Simulation summary

[r2SCAN] GaPtTi2 (P4/mmm): density of states at the Fermi level with spin-orbit coupling = 0.79 per eV per atom
[HSE06 with spin–orbit coupling] calcium hafnium sulfide (Pnma), electron carriers: thermopower S with 1e+18 carriers/cm³ at 300 K = -461 uV/K, thermopower S with 1e+19 carriers/cm³ at 300 K = -281 uV/K, thermopower S with 1e+20 carriers/cm³ at 300 K = -176 uV/K, thermopower S with 1e+21 carriers/cm³ at 300 K = -58 uV/K
[r2SCAN] Al2In4La3 (C2/m): stiffness matrix element C44 = 50.9 GPa, stiffness matrix element C55 = 20.3 GPa, stiffness matrix element C66 = 52.8 GPa, stiffness matrix element C15 = -13.8 GPa, stiffness matrix element C25 = 9.1 GPa, stiffness matrix element C35 = -23.0 GPa
[r2SCAN] MgZnRhO4 (Imma), (110) surface, ending in half a plane of Zn over MgRhO4: Zn surface-atom displacement along the outward normal, referenced to the slab center = -0.86 angstrom
[r2SCAN] CaGe4O9 (C2), at 300 K: frequency at 50% cumulative lattice thermal conductivity for 100 nm grains = 88 cm^-1, frequency at 90% cumulative lattice thermal conductivity for 100 nm grains = 309 cm^-1
[r2SCAN+rVV10] LaY4Te5 (Immm): La 5d orbital occupancy per atom = 2.4, La 4f orbital occupancy per atom = 0.2, La 4f-band center vs. EF (occupied states) = -1.96 eV, Y 4d orbital occupancy per atom = 2.2, Te 5s orbital occupancy per atom = 1.6, Te 5s-band center vs. EF (occupied states) = -12.83 eV
[r2SCAN] B3CaF12 (P63/m): formation enthalpy = -3.07 eV per atom
[r2SCAN+rVV10] AgAuCl2I2 (C2/c): energy above the convex hull = 5 meV per atom, crystal binding energy relative to isolated atoms = 2.44 eV per atom, D_calc = 5.90 g/cm^3, formation energy per atom including spin-orbit coupling = -0.358 eV per atom